ordered In0.2Al0.8N in I-4 was studied in PET-OMat-S (machine-learned potential), where its volume of the unit cell (20 atoms) equals 231.2 Å³ and its volume per atom equals 11.56 Å³.
Ni3InSnS2 in R-3m was studied in r²SCAN, where its volume of the conventional unit cell (hexagonal axes) equals 336.6 Å³, its number of formula units Z equals 3 and its volume per atom equals 16.03 Å³.
Within r2SCAN+rVV10, AsTe2 in P-3m1 is found to have a conventional cell volume (Z = 6) of 521.6 Å³.
Within r²SCAN, RuOsB2 in P-6m2 is found to have a cell volume of 40.76 Å³ and a number of atoms in the cell of 4.
Within GGA-PBE, HfTiVN3 in Imm2 is found to have a conventional cell volume of 122.2 Å³ and a number of atoms in the cell of 12.
CaSc3N4 in Pm-3m was studied in r²SCAN, where its unit cell volume (Z = 1) equals 96.80 Å³.
PtPdSi2 in Pmn21 was studied in WC, where its conventional cell volume equals 119.3 Å³ and its number of atoms in the cell equals 8.
α-Zn2V2O7 was studied in r²SCAN, where its unit-cell volume equals 579.0 Å³ and its number of atoms in the cell equals 44.
Within r²SCAN, RbCrCl3 in C2/c (remark: not the ground state) is found to have a volume of the unit cell of 1091 Å³ and a number of formula units Z of 8.
CuAgNb2O6 in P21 was studied in r²SCAN, where its unit cell volume (Z = 2) equals 232.4 Å³.
TaNbO4 in Pmmm was studied in r²SCAN, where its conventional cell volume equals 141.4 Å³, its number of formula units Z equals 2 and its volume per atom equals 11.78 Å³.
Mn3Pb in P6_3/mmc was studied in HSE, where its cell volume equals 158.0 Å³, its number of atoms in the cell equals 8 and its volume per atom equals 19.75 Å³.
Within GGA-PBE, β1-Cu3Al is found to have a unit cell volume (16 atoms) of 202.4 Å³.
Ru5Al6 in Immm was studied in r²SCAN, where its cell volume V (Z = 2) equals 313.3 Å³.
Within GGA-PBEsol, Ag2MnWO6 in R3 is found to have a volume of the unit cell (hexagonal axes) of 366.4 Å³ and a number of atoms in the cell of 30.
CuBe2AlSe4 in Pmn2_1 was studied in r²SCAN, where its volume of the conventional unit cell (16 atoms) equals 309.8 Å³.
Within MACE-MPA-0 (machine-learned potential), In2NbBr6 in C2/m is found to have a volume of the unit cell of 618.7 Å³ and a number of atoms in the cell of 18.
TiIr2Zn in Fm-3m was studied in HSE, where its unit cell volume equals 223.4 Å³ and its number of atoms in the cell equals 16.
Within PET-OMat-S (machine-learned potential), AlWMo in I4mm is found to have a cell volume of 94.23 Å³, a number of formula units Z of 2 and a volume per atom of 15.70 Å³.
Within HSE, Ag4Cd2Si2SeS7 in Pm is found to have a unit-cell volume of 366.4 Å³ and a number of formula units Z of 1.
Within GGA-PBEsol, InB3Al2N6 in P3m1 is found to have a conventional cell volume of 106.2 Å³ and a number of formula units Z of 1.
Within r²SCAN, Cu16Fe8GeSi7Se32 in C2 is found to have a conventional cell volume of 2705 Å³, a number of formula units Z of 2 and a volume per atom of 21.13 Å³.
Within r2SCAN+rVV10, Ga5BiP4 in P1 is found to have a unit-cell volume (80 atoms) of 1719 Å³.
Within r2SCAN+U, LiCrTiO4 in P4_322 is found to have a unit cell volume (28 atoms) of 287.8 Å³.
Within r²SCAN, Sc8Mg in Fmmm is found to have a volume of the conventional unit cell (36 atoms) of 893.9 Å³ and a volume per atom of 24.83 Å³.
Within GGA-PBE, NaScO2 in I4_1/amd is found to have a cell volume of 186.5 Å³ and a number of atoms in the cell of 16.
Within r2SCAN+rVV10, Ga2Sn2O7(N2O) in P2_1 is found to have a conventional cell volume (Z = 2) of 333.8 Å³.
Within PET-OMat-S (machine-learned potential), In7As5Sb2 in I-4m2 is found to have a cell volume of 883.7 Å³, a number of atoms in the cell of 28 and a volume per atom of 31.56 Å³.
Ga3B2As5 in Imm2 was studied in HSE, where its conventional cell volume equals 375.3 Å³ and its number of atoms in the cell equals 20.
EuSb2O4I in P4/mmm was studied in GGA-PBEsol, where its unit-cell volume equals 137.5 Å³ and its number of formula units Z equals 1.
Within r²SCAN, Ti17O32 in Imm2 is found to have a cell volume V of 1110 Å³ and a number of atoms in the cell of 98.
Within MACE-MPA-0 (machine-learned potential), CaLaNi4Ge4 in P4/mmm is found to have a volume of the conventional unit cell (Z = 1) of 171.8 Å³.